Computed values

Formula, Space group, System, Theory, Remark, Highest Γ-point phonon frequency [cm-1]
Y₂PdAg, P4/mmm, -1% biaxial strain parallel to (110), PBEsol, without LO-TO splitting, 179
AlB₄N₅, I4̄m2, -0.75% biaxial strain parallel to (001), PBEsol, without LO-TO splitting, 1202
Ca₃Ga₂Si₃O₁₂ garnet, -, -, r2SCAN, without LO-TO splitting, 998
ordered InP₀.₈Sb₀.₂, Imm2, -, r2SCAN, without LO-TO splitting, 331